When Y2CoNiC (P4/mmm) is calculated with r²SCAN, the site-averaged Co spin moment (incl. induced contributions) is 0.74 μ_B.

We ran r²SCAN on double perovskite Ca2MgIrO6 and found that its site-averaged Ir spin moment (incl. induced contributions) is 2.82 μ_B.

When CaMnNiP2 (I-4m2) is calculated with r²SCAN, the site-averaged Mn spin moment (incl. induced contributions) is 3.39 μ_B.